At the r²SCAN+rVV10 level, Ag3GaI4 [P63/mmc] shows a volumetric mass density of 6.28 g/cm³, a decomposition energy (negative if stable) of 127 meV atom⁻¹ and a cohesive energy E_c of 2.53 eV atom⁻¹.

According to r²SCAN+rVV10, Ge39Ga30Se31 glass (remark: a learned potential made the glass) has a specific mass of 5.06 g/cm³.

According to r²SCAN+rVV10, 70.1SnO2–19.5Ga2O3–10.4In2O3 glass (mol%) (remark: a learned potential made the glass) has a gravimetric density of 6.335 g/cm³, a Young's modulus of elasticity of 127.079 GPa, an average coordination number of the cations of 5.547, a bond length (mean) of 2.043 Å and a formation energy per atom (E_form) of -1.819 eV atom⁻¹.

At the r²SCAN+rVV10 level, orthorhombic LaRhGa4 [Cmcm] shows a volumetric mass density of 7.66 g/cm³, a decomposition energy (negative if stable) of 49 meV atom⁻¹, a cohesive energy E_c of 4.40 eV atom⁻¹ and a N(E_F) of 0.29 per eV per atom.

At the r2SCAN level, orthorhombic Mo3CrC3 [Pmn21] shows a volumetric mass density of 8.24 g/cm³, a decomposition energy (negative if stable) of 53 meV atom⁻¹, a cohesive energy E_c of 6.26 eV atom⁻¹ and a N(E_F) of 0.33 per eV per atom.

At the r2SCAN level, HfTiMnFe [P4mm] shows a volumetric mass density of 8.97 g/cm³.

At the r2SCAN level, orthorhombic TlLa2BiO7 [Imma] shows a volumetric mass density of 7.95 g/cm³, a decomposition energy (negative if stable) of -18 meV atom⁻¹ and a cohesive energy E_c of 5.15 eV atom⁻¹.

At the r²SCAN+rVV10 level, amorphous Si52Mg48 oxynitride with 41% N (remark: a learned potential made the glass) shows a gravimetric density of 2.897 g/cm³, a Young's modulus of elasticity of 143.360 GPa, an average coordination number of the cations of 4.367, a bond length (mean) of 1.896 Å and a formation energy per atom (E_form) of -2.192 eV atom⁻¹.

According to r2SCAN, monoclinic La6Ga11TaO28 [C2] has a volumetric mass density of 6.13 g/cm³, a decomposition energy (negative if stable) of 2 meV atom⁻¹ and a cohesive energy E_c of 5.84 eV atom⁻¹. When La3Ta0.5Ga5.5O14 (alloy, langasite type, P321) is measured, the density is 6.12 g/cm³ (single crystal, 298 K).

At the r2SCAN level, triclinic TlYbZnCl7 [P-1] shows a volumetric mass density of 3.88 g/cm³, a decomposition energy (negative if stable) of 27 meV atom⁻¹ and a cohesive energy E_c of 3.09 eV atom⁻¹.

According to r²SCAN+rVV10, amorphous Al68Mg23Si9 oxide (remark: a learned potential made the glass) has a specific mass of 3.07 g/cm³.

According to r2SCAN, cubic LiPd6Al [Fm-3m] has a volumetric mass density of 9.69 g/cm³, a decomposition energy (negative if stable) of 38 meV atom⁻¹, a cohesive energy E_c of 4.15 eV atom⁻¹ and a N(E_F) of 0.89 per eV per atom.

According to r²SCAN+rVV10, 39.8Bi2O3–49.6PbO–10.5Ta2O5 glass (mol%) (remark: a learned potential made the glass) has a gravimetric density of 8.251 g/cm³, a Young's modulus of elasticity of 38.257 GPa, an average coordination number of the cations of 4.854, a bond length (mean) of 2.256 Å and a formation energy per atom (E_form) of -1.623 eV atom⁻¹.

According to r2SCAN, Cs2ZrAs2O8 [Pnma] has a volumetric mass density of 3.79 g/cm³, a decomposition energy (negative if stable) of 92 meV atom⁻¹ and a cohesive energy E_c of 4.83 eV atom⁻¹.

At the r²SCAN+rVV10 level, hexagonal ZnBe3Se4 [P63mc] shows a volumetric mass density of 4.62 g/cm³, a decomposition energy (negative if stable) of 22 meV atom⁻¹ and a cohesive energy E_c of 3.91 eV atom⁻¹.

At the r²SCAN+rVV10 level, amorphous Zn40Si36B24 oxide (remark: a learned potential made the glass) shows a gravimetric density of 3.295 g/cm³, a Young's modulus of elasticity of 66.718 GPa, an average coordination number of the cations of 3.915, a bond length (mean) of 1.743 Å and a formation energy per atom (E_form) of -2.394 eV atom⁻¹.